crystal & symmetry & case & method & remark & result \\
\hline
monoclinic PtCu2Y2SrBa2O10 & C2/m & at 300 K & r2SCAN & - & median free path (heat carriers) 22 nm; median speed (heat carriers) 2.4 km/s; median lifetime (heat carriers) 8.8 ps \\
rhombohedral Cs2YCd3F12 (cesium yttrium cadmium fluoride) & R-3m & - & r2SCAN & - & reflectance (450 nm) 2 %; reflectance (550 nm) 2 %; reflectance (633 nm) 5 %; reflectance (650 nm) 5 % \\
monoclinic InScC3N6 & Cm & - & PBEsol & - & theoretical smallest direct gap 1.849 eV \\
UFeSi & Pnma & no spin & r2SCAN & - & formation energy -0.26 eV/atom \\
rhombohedral LaAgO2 (lanthanum silver oxide) & R-3m & - & r2SCAN & - & volume 19.4 Å³/atom \\
rhombohedral ordered Hf0.25Zr0.75S2 & R-3m & - & r²SCAN+rVV10 & - & layer electron affinity 5.27 eV; layer thickness between outermost nuclei 2.88 Å; layer strain when freed 0.0 %; layer spacing in the crystal 6.00 Å; shortest contact between layers 3.76 Å \\
stannite copper magnesium tin sulfide & - & n-type carriers & HSE06 + SOC & - & Seebeck coefficient at 900 K (doping 1e+18 per cm³) -454 μV/K; Seebeck coefficient at 900 K (doping 1e+19 per cm³) -263 μV/K; Seebeck coefficient at 900 K (doping 1e+20 per cm³) -113 μV/K \\
tetragonal AcCoC2 (actinium cobalt carbide) & P41 & - & r2SCAN & - & density 8.86 g/cm³; energy above competing phases 19 meV/atom; cohesive energy 6.05 eV/atom \\
tetragonal GeO2 (110)/hexagonal MoS2 (0001) stack & - & - & r²SCAN+rVV10 & - & work of separation 0.344 J/m²; shortest distance across 2.92 Å; interface dipole -0.0817 eV \\
K2Zr(BO3)2 & R-3m & K vacancy, in the growth that favours it most & r²SCAN with HSE06 band edges & further charges may be stable & formation energy with Fermi level in mid gap -0.16 eV \\
rhombohedral TlErSe2 (thallium erbium selenide) & R-3m & n-type carriers & HSE06 & - & Seebeck coefficient at 600 K (doping 1e+18 per cm³) -682 μV/K; Seebeck coefficient at 600 K (doping 1e+19 per cm³) -484 μV/K; Seebeck coefficient at 600 K (doping 1e+20 per cm³) -288 μV/K; Seebeck coefficient at 600 K (doping 1e+21 per cm³) -122 μV/K \\
cubic ordered Cu3Ta0.5Nb0.5Se4 & F-43m & V_Cu center & r²SCAN with HSE06 band edges & - & transition level above valence band (0/-1) 0.12 eV; transition level below conduction band (0/-1) 2.17 eV \\